Computed values

Task: estimate the r²SCAN+rVV10 result for triclinic C26H22Cl2IrN6 [P-1].
Answer: n(H 1s) per atom summed over filled states 0.7, centroid of the occupied H 1s PDOS (E_VBM = 0) -6.66 eV, n(Cl 3p) per atom summed over filled states 5.5 and centroid of the occupied Cl 3p PDOS (E_VBM = 0) -2.84 eV

Task: estimate the DFT-r2SCAN result for monoclinic PbKCsO3 [C2/c].
Answer: n(Cs 5p) per atom summed over filled states 5.9, centroid of the occupied Cs 5p PDOS (E_VBM = 0) -7.12 eV, n(K 3p) per atom summed over filled states 6.0, centroid of the occupied K 3p PDOS (E_VBM = 0) -11.87 eV, n(Pb 6s) per atom summed over filled states 1.0 and centroid of the occupied Pb 6s PDOS (E_VBM = 0) -6.27 eV

Q: What does DFT-r2SCAN give for tetragonal In2Au2Ac [I4/mmm]?
A: The n(In 5s) per atom summed over filled states is 1.1, the occupied In 5s band center relative to the Fermi level is -5.69 eV, the n(In 5p) per atom summed over filled states is 2.2 and the occupied In 5p band center relative to the Fermi level is -3.24 eV.

Q: What does DFT-r2SCAN give for monoclinic Sc5Ca [Cm]?
A: The n(Sc 3d) per atom summed over filled states is 1.9 and the occupied Sc 3d band center relative to the Fermi level is -0.80 eV.

Q: What does DFT-r2SCAN give for monoclinic RhNi4Co3 [C2/m]?
A: The n(Co 3d) per atom summed over filled states is 7.7, the occupied Co 3d band center relative to the Fermi level is -2.90 eV, the n(Ni 3d) per atom summed over filled states is 8.8, the occupied Ni 3d band center relative to the Fermi level is -2.36 eV, the n(Rh 4d) per atom summed over filled states is 8.3 and the occupied Rh 4d band center relative to the Fermi level is -3.38 eV.

Q: What does DFT-r2SCAN give for orthorhombic InBa2Si [Amm2]?
A: The n(Ba 5p) per atom summed over filled states is 6.0, the occupied Ba 5p band center relative to the Fermi level is -14.05 eV, the n(In 5s) per atom summed over filled states is 1.4, the occupied In 5s band center relative to the Fermi level is -5.06 eV, the n(In 5p) per atom summed over filled states is 2.8 and the occupied In 5p band center relative to the Fermi level is -1.38 eV.

Q: What does DFT-r2SCAN give for tetragonal Zr3Mg [I4/mmm]?
A: The n(Zr 4d) per atom summed over filled states is 3.3 and the occupied Zr 4d band center relative to the Fermi level is -1.21 eV.

Task: estimate the DFT-r2SCAN result for tetragonal W4ThNa4O16 [I41/a].
Answer: n(Th 6d) per atom summed over filled states 1.3, centroid of the occupied Th 6d PDOS (E_VBM = 0) -3.20 eV, n(Th 5f) per atom summed over filled states 0.6, centroid of the occupied Th 5f PDOS (E_VBM = 0) -1.98 eV, n(W 5d) per atom summed over filled states 3.2 and centroid of the occupied W 5d PDOS (E_VBM = 0) -3.29 eV